With HSE06, we obtain for Zr2MoSe3Te3 [#8] (remark: not the ground state) a calculated bandgap of 0.00 eV.
Calculations on Fe3GaAl2 [P4/mmm] with HSE06 (remark: doubtful: it relaxed to a cell whose proportions differ from the given one's by over 8%) yield a calculated bandgap of 0.00 eV.
With GW (G0W0 from r2SCAN), we obtain for the Fe2P2O7(0 1 0) surface [#12] (4.0 Å thin film) a calculated bandgap of 3.92 eV.
With HSE06, we obtain for KH [#63] a calculated bandgap of 3.84 eV.